compound & space group & functional & net moment [μB/formula unit] \\
\hline
SbInNi$_2$O$_6$ & R3 & PBE & 0.00 \\
PbCdCoO$_4$ & Imma & r²SCAN+U & 0.00 \\
FeRh & P4/nmm & r²SCAN & 4.1 \\
MgSnI$_4$ & P2/m & r²SCAN & 0.00 \\